Simulation summary

| Formula | Symmetry | Functional | Result |
|---|---|---|---|
| Nb2IrPd | P4/mmm | r2SCAN | DOS within ~0.2 eV of E_F 0.744 states/eV per atom; average Fermi velocity 5.179 10⁵ m/s; direction-averaged Drude plasma frequency 6.522 eV; intraband plasma energy for polarisation parallel to the basal plane 6.984 eV; c-axis Drude plasma frequency 5.483 eV; direction-averaged ρλ 6.973 10⁻¹⁶ Ω m² |
| Sn2ZrS4Te2 | P-3m1 | WC | DOS within ~0.2 eV of E_F 0.295 states/eV per atom |